First-principles data

rhombohedral BiAg3Ca4 (R-3m, No. 166) by HISS => unit cell volume (hexagonal axes, Z = 3) 667.1 Å³
tetragonal Ca2Na (I4/mmm, No. 139) by r2SCAN meta-GGA => unit cell volume 245.8 Å³, number of atoms in the cell 6
Pb5Bi2Te8 (P-3m1) by r2SCANh => unit cell volume 528.0 Å³, number of formula units Z 1
TiOs2Si (Fm-3m) by r2SCAN meta-GGA => volume of the unit cell (16 atoms) 216.3 Å³, volume per atom 13.52 Å³
hexagonal Zn2Os3B2 (P63/mmc, No. 194) by r2SCAN meta-GGA => unit-cell volume 168.1 Å³, number of formula units Z 2, volume per atom 12.01 Å³
monoclinic TlLi3O2 (C2, No. 5) by r2SCANh => unit cell volume 286.3 Å³, number of formula units Z 4, volume per atom 11.93 Å³
gamma-Si3N4 by r2SCAN meta-GGA => volume of the unit cell 461.9 Å³, number of atoms in the cell 56, volume per atom 8.249 Å³
Ga3Ni2 (P-3m1) by SevenNet-l3i5 (machine-learned potential) => unit cell volume (Z = 1) 70.51 Å³